Within r2SCAN, LuScIr₂ [Fm3̄m] is found to have a unit cell volume (16 atoms) of 281.3 Å³.

ordered AlAs₀.₇₅Sb₀.₂₅ [Amm2] was studied in PET-OMat-S (machine-learned potential), where its unit cell volume equals 402.6 Å³ and its number of atoms in the cell equals 16.

Within optB86b-vdW, Sc₂SeTe₂ [R3̄m] is found to have a unit cell volume (hexagonal axes, 15 atoms) of 403.2 Å³.

Ca₂Ir₃Si [R3̄m] was studied in PBEsol, where its unit cell volume (hexagonal axes) equals 304.5 Å³ and its number of formula units Z equals 3.